{"compound": "BaB2GeO6", "space_group": "R-3", "method": "PBEsol", "lowest q = 0 optical phonon frequency ν_opt (minus sign if imaginary) [1/cm]": 101.2}